We ran HSE on Sc3AgIn2(110) surface [P4/mmm] (4.7 Å film) (remark: doubtful: it includes the strain energy of another functional's geometry) and found that its γ_surf is 1.13 J/m². When K2V2S5(010) surface [C2/c] is calculated with r2SCAN+rVV10, the γ_surf is 0.26 J/m².